formula	symmetry	case	method	result
Co4PtIn5	P4/mmm	-	r2SCAN+SOC	m_orb(Pt) for M ∥ b 0.003 Bohr magnetons
NdKGeS4	P2_1, No. 4	-	r2SCAN+rVV10	splitting of the top two valence bands 0.12 eV
Hg2CN2Cl2	P2_1/c, No. 14	-	DFT (r2SCAN)	CBM effective mass 0.65 m0
TcLuN3	Pnma, No. 62	-	DFT (r2SCAN)	G-modulus 127.3 GPa; elastic modulus 328 GPa
Al9MgSc2	P4/mmm, No. 123	-	DFT (r2SCAN)	spectral extent of optical hyperbolicity 0.00 eV; average interband contribution to Im(ε) in the 800–2500 nm range 38
Al2ZnAu2Ca	P-3m1, No. 164	-	DFT (r2SCAN)	calculated Eg 0.00 eV
KPb2F5	Cmcm	-	DFT (r2SCAN)	electron effective mass me* along the a direction 0.57 m0; electron effective mass me* along the b direction 1.5 m0; electron effective mass along [001] 3.0 m0
Sn2Al3CoSc3	P-62m, No. 189	-	DFT (r2SCAN)	formation energy from the elements -0.59 eV atom⁻¹
ordered LiTa0.5Nb0.5O2	P-3m1, No. 164	superlattice with 2/2 periodicity	hybrid DFT (HSE06)	formation energy from the elements -2.52 eV atom⁻¹
GaCuGeP3	P222_1, No. 17	spin polarization neglected	r2SCAN+rVV10	mean atomic volume 18.9 A^3/atom
GaCd2CuS4	Cm, No. 8	-	HSE06+SOC	intrinsic σ/τ along the most conductive axis at 600 K 0.00013 ×10¹⁸ per Ω m s; intrinsic σ/τ along the most conductive axis at 900 K 0.0095 ×10¹⁸ per Ω m s; undoped electrical conductivity normalised by relaxation time τ (second principal axis, 600 K) 8.6e-05 ×10¹⁸ per Ω m s; undoped electrical conductivity normalised by relaxation time τ (second principal axis, 900 K) 0.0061 ×10¹⁸ per Ω m s; smallest eigenvalue of the σ/τ tensor at zero doping and 600 K 6.5e-05 ×10¹⁸ per Ω m s; smallest eigenvalue of the σ/τ tensor at zero doping and 900 K 0.0046 ×10¹⁸ per Ω m s
MgCa2PAs	Cmc2_1, No. 36	+1.6% equibiaxial strain in (010)	DD-PBE0	calculated Eg 1.97 eV
SnZn4Au3La2	P-4m2, No. 115	-	DFT (r2SCAN)	Vzz at the La nucleus 6.06 ×10²¹ V/m²; asymmetry parameter of the electric field gradient at La 0.39; magnitude of e²qQ/h at the La site 30.2 MHz; highest ν_NQR(La) 6.37 MHz; Vzz at the Sn nucleus -17.3 ×10²¹ V/m²; asymmetry parameter of the electric field gradient at Sn 0.00
La4Ni3Ru	Pmm2	-	DFT (r2SCAN)	n(Ru 4d) per atom summed over filled states 7.5; mean energy of the filled ruthenium 4d states measured from the Fermi level -1.68 eV
Na4BaSr3As4	P-43m	-	hybrid DFT (HSE06)	bulk modulus K 30 GPa
TaHfLaO6	P-31c, No. 163	at T = 600 K	DFT (r2SCAN)	phonon thermal conductivity along the a axis 2.7 W/(m K); b-axis lattice thermal conductivity 2.7 W/(m K); c-axis lattice thermal conductivity 2.1 W/(m K)